Calculated properties

| formula | symmetry | method | result |
|---|---|---|---|
| hexagonal Lu2O2Se | P63/mmc | MACE-MPA-0 (machine-learned potential) | unit-cell volume 161.2 Å³; number of atoms in the cell 10 |
| rhombohedral cesium bismuth sulfide CsBiS2 | R3m | PBEsol | unit-cell volume (hexagonal axes) 355.7 Å³; number of atoms in the cell 12 |
| tetragonal thallium mercury tin telluride Tl2HgSnTe4 | I-42m | r²SCAN+rVV10 | cell volume 520.8 Å³; number of atoms in the cell 16 |
| 1T-TiSe2 | P-3m1 | rVV10 | cell volume (Z = 1) 67.30 Å³; volume per atom 22.43 Å³ |
| YMnAu4 | P4/mmm | PBEsol | cell volume V (Z = 1) 109.1 Å³ |
| monoclinic erbium niobium carbide ErNb4C5 | C2/m | r2SCAN | unit cell volume 237.2 Å³; number of atoms in the cell 20; volume per atom 11.86 Å³ |
| monoclinic yttrium scandium carbide Y5ScC4 | C2/m | HISS | cell volume V (Z = 2) 412.8 Å³ |
| cubic hafnium nickel antimonide Hf3Ni3Sb4 | I-43d | r²SCAN+rVV10 | conventional cell volume (40 atoms) 732.0 Å³; volume per atom 18.30 Å³ |
| cubic V-Ni-Ga compound V6NiGa | Pm-3 | SevenNet-0 (machine-learned potential) | cell volume V 106.8 Å³; number of atoms in the cell 8 |
| monoclinic strontium cobalt scandium sulfide SrCoSc2S6 | C2/m | r2SCAN | volume of the unit cell 1710 Å³; number of formula units Z 8 |
| monoclinic magnesium zinc sulfide Mg2ZnS3 | Cc | r2SCAN | unit cell volume (Z = 4) 517.2 Å³; volume per atom 21.55 Å³ |
| Mn13Co10B6 | Fm-3m | r2SCAN | conventional cell volume 1231 Å³; number of formula units Z 4; volume per atom 10.61 Å³ |
| rhombohedral Co-Cu-Al compound CoCu3Al3 | R3m | MACE-MPA-0 (machine-learned potential) | cell volume (hexagonal axes) 271.7 Å³; number of atoms in the cell 21 |
| orthorhombic Mo-Au compound Mo4Au | Fmmm | r2SCAN | cell volume V 320.2 Å³; number of atoms in the cell 20 |
| orthorhombic Ni-Pt-Zn compound Ni3PtZn4 | Pmmm | r2SCAN | unit cell volume (8 atoms) 98.32 Å³ |
| cubic barium indium oxide Ba3InO | Pm-3m | MACE-MPA-0 (machine-learned potential) | volume of the unit cell (5 atoms) 169.6 Å³; volume per atom 33.91 Å³ |
| MgPt2Ga | Fmmm | r²SCAN+rVV10 | unit cell volume 236.9 Å³; number of atoms in the cell 16 |
| layered LiCoO2 | - | CHGNet 0.3.0+D3(BJ) (machine-learned potential) | unit-cell volume (hexagonal axes) 95.66 Å³; number of formula units Z 3 |
| TmPtGa5 | P4/mmm | r2SCAN | conventional cell volume 126.1 Å³; number of formula units Z 1 |
| rhombohedral barium yttrium telluride BaYTe2 | R-3m | MACE-MPA-0 (machine-learned potential) | conventional cell volume (hexagonal axes) 425.4 Å³; number of atoms in the cell 12 |
| tetragonal sodium yttrium copper oxide NaYCu2O4 | P4/mmm | r²SCAN+rVV10 | cell volume (Z = 1) 90.56 Å³ |
| orthorhombic bismuth rhenium oxide BiReO4 | Cmcm | r2SCAN | unit cell volume 318.7 Å³; number of atoms in the cell 24 |
| monoclinic lanthanum yttrium selenide LaYSe4 | C2/m | PET-OMAD-S+D3(BJ) (machine-learned potential) | cell volume V (Z = 4) 631.6 Å³; volume per atom 26.32 Å³ |
| spinel CdCr2O4 | Fd-3m | r²SCANh | unit cell volume (56 atoms) 633.9 Å³ |